| crystal | space group | theory | magnitude of CQ(Mg) [MHz] | highest NQR transition frequency for Mg [MHz] |
|---|---|---|---|---|
| Ca2MgIn5 | I4/mmm | r²SCAN | 0.675 | 0.203 |